Task: estimate the r2SCAN result for B-type ytterbium oxide.
Answer: unit cell volume (Z = 6) 389.4 Å³

Task: estimate the PBEsol result for NbMoIr2Si2 (Pmc21, No. 26).
Answer: unit cell volume 171.9 Å³ and number of formula units Z 2

Task: estimate the r2SCAN result for Y3PtAu2In3 (P-62m).
Answer: unit cell volume (Z = 1) 201.8 Å³

Task: estimate the PBEsol result for C14 YMg2.
Answer: unit cell volume (12 atoms) 303.6 Å³

Task: estimate the r2SCAN result for YTiNb2Ge2 (P4mm, No. 99).
Answer: unit cell volume 115.3 Å³ and number of atoms in the cell 6

Q: What does r2SCAN give for TiTa2NbC4 (P4/mmm, No. 123)?
A: The unit cell volume (8 atoms) is 87.40 Å³.

Task: estimate the r2SCAN result for Cu3VO3Te (R3m, No. 160).
Answer: unit cell volume (hexagonal axes) 402.3 Å³ and number of formula units Z 3

Task: estimate the r2SCAN+rVV10 result for PbSn2O6 (P42/mnm, No. 136).
Answer: unit cell volume (Z = 2) 227.0 Å³

Q: What does PBE give for Li2VGaO4 (P2/m)?
A: The unit cell volume is 73.49 Å³ and the number of formula units Z is 1.

Q: What does PBE+U give for HoEuGa6 (P63/mmc, No. 194)?
A: The unit cell volume is 325.0 Å³ and the number of formula units Z is 2.

Q: What does r2SCAN give for Ac2Ti2O7 (Cmc21)?
A: The unit cell volume is 585.6 Å³, the number of atoms in the cell is 44 and the volume per atom is 13.31 Å³.

Task: estimate the MACE-MPA-0 (machine-learned potential) result for In5Ga3Bi8 (C2/m).
Answer: unit cell volume (32 atoms) 943.9 Å³

Q: What does MACE-MPA-0 (machine-learned potential) give for RuCo4Si10 (I4/mmm, No. 139)?
A: The unit cell volume is 401.5 Å³ and the number of atoms in the cell is 30.

Task: estimate the r2SCAN+rVV10 result for RbTlRhCl6 (P312, No. 149).
Answer: unit cell volume (Z = 1) 276.3 Å³ and volume per atom 30.70 Å³

Task: estimate the r2SCAN+rVV10 result for CuAu3Te4 (P-43m, No. 215).
Answer: unit cell volume (8 atoms) 224.2 Å³

Q: What does r2SCANh give for NaCl-type calcium telluride?
A: The unit cell volume is 260.1 Å³, the number of atoms in the cell is 8 and the volume per atom is 32.51 Å³.

Q: What does optPBE-vdW give for rock-salt barium telluride?
A: The unit cell volume is 354.0 Å³ and the number of atoms in the cell is 8.

Q: What does HSE06 give for Ag2ZnSiSeTe3 (Cm, No. 8)?
A: The unit cell volume is 458.2 Å³, the number of formula units Z is 2 and the volume per atom is 28.64 Å³.

Q: What does r2SCAN+rVV10 give for γ-GaSe (R3m)?
A: The unit cell volume (hexagonal axes) is 294.2 Å³ and the number of atoms in the cell is 12.

Q: What does r2SCAN give for Pt5TlSb (P4/mmm, No. 123)?
A: The unit cell volume (7 atoms) is 124.8 Å³.

Q: What does PBEsol give for Zr3B4 (Immm, No. 71)?
A: The unit cell volume is 165.7 Å³ and the number of atoms in the cell is 14.

Task: estimate the r2SCAN result for Na5AlO4 (Pmmn).
Answer: unit cell volume (Z = 2) 271.2 Å³ and volume per atom 13.56 Å³

Task: estimate the r2SCAN result for TlGa15As16 (I-43m, No. 217).
Answer: unit cell volume (Z = 2) 1482 Å³

Task: estimate the r2SCAN result for LaScNi2Ga2 (P-3m1, No. 164).
Answer: unit cell volume (6 atoms) 110.3 Å³ and volume per atom 18.38 Å³

Q: What does PET-OMAD-S (machine-learned potential) give for Cd2Ge2PSb3 (C2, No. 5)?
A: The unit cell volume is 455.3 Å³ and the number of formula units Z is 2.

Task: estimate the PBEsol result for ZrScNi7 (Cm, No. 8).
Answer: unit cell volume 222.8 Å³, number of formula units Z 2 and volume per atom 12.38 Å³

Q: What does r2SCAN give for NiAs-type titanium arsenide (P63/mmc, No. 194)?
A: The unit cell volume (4 atoms) is 70.52 Å³.

Q: What does HSE06 give for ZnInGaTe2S2 (P1, No. 1)?
A: The unit cell volume (7 atoms) is 192.5 Å³.

Q: What does LDA give for BiGe2InTe5 (P3m1)?
A: The unit cell volume (9 atoms) is 258.1 Å³.

Q: What does r2SCAN+rVV10 give for Na4Ti11O24 (Amm2, No. 38)?
A: The unit cell volume (78 atoms) is 985.1 Å³.

Task: estimate the PBEsol result for Pt2CuAl6 (P-3m1, No. 164).
Answer: unit cell volume 149.8 Å³, number of formula units Z 1 and volume per atom 16.64 Å³

Q: What does PBEsol give for SrCaCoMoO6 (I-4)?
A: The unit cell volume is 231.6 Å³ and the number of atoms in the cell is 20.